First-principles data

| crystal | symmetry | case | functional | remark | result |
|---|---|---|---|---|---|
| Pd2In2O7 pyrochlore | - | n-type conduction | HSE06 + spin-orbit coupling | - | thermoelectric power (TEP) at 300 K with doping of 1e+18 per cubic centimetre -732 μV K⁻¹; thermoelectric power (TEP) at 300 K with doping of 1e+19 per cubic centimetre -534 μV K⁻¹; thermoelectric power (TEP) at 300 K with doping of 1e+20 per cubic centimetre -338 μV K⁻¹; thermoelectric power (TEP) at 300 K with doping of 1e+21 per cubic centimetre -166 μV K⁻¹ |
| calcium titanium fluoride CaTiF6 | R-3, no. 148 | In replacing Ti (In_Ti), sublattice concentration 1/4 | PBEsol | doubtful | total magnetization of the cell 0.996 μB |
| TiTaNi2Al4 intermetallic | Pmm2, no. 25 | - | HSE06 | - | Debye temperature from elastic constants 376.2 K |
| SrRhAlSi2 | I-4m2 | - | r²SCAN | - | CIELAB lightness L* 74; CIE a* 2; b* -1; chroma C* 3 |
| cesium thallium protactinium fluoride Cs2TlPaF8 | I-4m2, no. 119 | - | r²SCAN | - | protactinium 6d occupation number per atom 1.3; band center ε_6d − E_VBM of occupied Pa states -3.18 eV; protactinium 5f occupation number per atom 1.3; band center ε_5f − E_VBM of occupied Pa states -2.08 eV; fluorine 2p occupation number per atom 5.5; band center ε_2p − E_VBM of occupied F states -1.93 eV |
| VRh intermetallic | Cmmm, no. 65 | - | r²SCAN | - | unscreened Drude plasma energy 3.53 eV; lowest principal unscreened plasma frequency 2.99 eV; lowest plasmon frequency 10.65 eV; solar absorptance α_s (opaque) 37 %; visible light transmission (VLT) through a 10 nm film 11 %; spectral extent of optical hyperbolicity 0.00 eV |
| magnesium cadmium telluride MgCdTe2 | P3m1, no. 156 | Al replacing Mg (Al_Mg), at the chemical potential limit most favorable to the defect | r2SCAN+rVV10 with HSE06 band edges | - | defect formation energy at mid-gap 0.09 eV |
| potassium gold arsenide K2AuAs | Cmcm, no. 63 | - | r2SCAN+rVV10 | - | average volume per atom 28.6 Å³/atom |
| palladium platinum silver boride PdPtAgB | R3m, no. 160 | - | r²SCAN | - | spectral reflectance R(λ) at 450 nm 42 %; spectral reflectance R(λ) at 550 nm 53 %; spectral reflectance R(λ) at 633 nm 62 %; spectral reflectance R(λ) at 650 nm 63 % |
| RbSrBrCl2 | P4/mbm | - | r2SCAN+rVV10 | - | V_zz at the Cl nucleus -2.43 ×10²¹ V/m²; EFG asymmetry parameter η at the Cl site 0.58; modulus of the chlorine nuclear quadrupole coupling e²Qq/h 4.80 MHz; highest nuclear quadrupole resonance frequency of chlorine 2.53 MHz |
| La(OH)2F | P2_1/m, no. 11 | - | r²SCAN | - | V_zz at the La nucleus 4.46 ×10²¹ V/m²; EFG asymmetry parameter η at the La site 0.92; modulus of the lanthanum nuclear quadrupole coupling e²Qq/h 22.2 MHz; highest nuclear quadrupole resonance frequency of lanthanum 4.32 MHz; V_zz at the F nucleus -1.86 ×10²¹ V/m²; EFG asymmetry parameter η at the F site 0.46 |
| TiW2Cu intermetallic | P4mm, no. 99 | - | LDA | - | N(E) within ~0.2 eV of E_F 0.893 states/eV per atom; average v_F 2.549 10⁵ m/s |
| Sc4Co2PdZn | R-3m | - | r²SCAN | - | calculated band-gap energy 0.00 eV |
| La2CoRh2Ni intermetallic | C2/m, no. 12 | uniaxial [010] strain of +1.6% | PBEsol | - | lowest optical phonon frequency at Γ (imaginary shown as negative) 86.52 cm-1 |
| 4H-SiC | P63mc | C on Si's site next to interstitial N | r²SCAN | C_Si–N_i(+2) can rearrange into a lower defect; the host may rearrange around C_Si–N_i(+2); C_Si–N_i can rearrange into a lower defect; N_i can rearrange into a lower defect | E_b for C_Si (q = 0) + N_i (q = +2) -> (C_Si–N_i) (q = +2) (positive means attraction) 3.16 eV |
| Zr2Ni2InBi intermetallic | I-42d, no. 122 | - | r²SCAN | - | one-dimensional r.m.s. amplitude of vibration of zirconium atoms at 298 K 0.067 Å; one-dimensional r.m.s. amplitude of vibration of nickel atoms at 298 K 0.071 Å; one-dimensional r.m.s. amplitude of vibration of indium atoms at 298 K 0.071 Å; one-dimensional r.m.s. amplitude of vibration of bismuth atoms at 298 K 0.067 Å |
| NaLaCoWO6 | P2_1, no. 4 | - | r2SCAN+U and HSE06 | - | optical dielectric constant 4.39; ionic dielectric constant 15.8; n 2.10; n_max − n_min 0.059; below-gap reflectance 0.125; clamped-ion polarisability 15.3 Å³ per formula unit |
| strontium aluminum iridium oxide Sr2AlIrO6 | Fm-3m, no. 225 | - | r²SCAN | - | density of states at the Fermi energy 0.28 per eV per atom |
| V3Te2Se2 | C2/m, no. 12 | - | r²SCAN | - | first-neighbor distance r(V–Se) 2.50 Å; first-neighbor distance r(V–Te) 2.78 Å |
| iridium platinum germanide IrPtGe4 | I4_1/amd, no. 141 | - | r²SCAN | - | interband imaginary permittivity ε″ at 0.5 eV 46; interband imaginary permittivity ε″ at 0.75 eV 37; interband imaginary permittivity ε″ at 1 eV 35; interband imaginary permittivity ε″ at 1.25 eV 35; interband imaginary permittivity ε″ at 1.5 eV 30; interband imaginary permittivity ε″ at 2 eV 15 |
| C9H5AsS2 | P21/c | - | r2SCAN+rVV10 | - | carbon 2p occupation number per atom 3.1; band center ε_2p − E_VBM of occupied C states -5.92 eV; hydrogen 1s occupation number per atom 0.7; band center ε_1s − E_VBM of occupied H states -7.04 eV; arsenic 4s occupation number per atom 1.6; band center ε_4s − E_VBM of occupied As states -9.40 eV |
| PbI2/MoSi2N4 bilayer | - | - | HSE06 with r2SCAN's spin-orbit shift | - | calculated band gap of MoSi2N4 2.40 eV; calculated band gap of PbI2 2.54 eV |
| RbGe4Nb16Te16 | C2/m, no. 12 | - | r2SCAN+rVV10 | - | density ρ 6.42 g/cc; ΔE vs. competing phases -11 meV per atom; cohesive energy of the solid 5.10 eV per atom; density of states at the Fermi energy 0.11 per eV per atom |
| calcium indium tin oxide CaIn2SnO6 | R3, no. 146 | - | GW (G0W0@HSE06) | - | calculated largest energy gap near the Fermi level 3.770 eV; calculated electronic gap between occupied and empty levels 3.770 eV |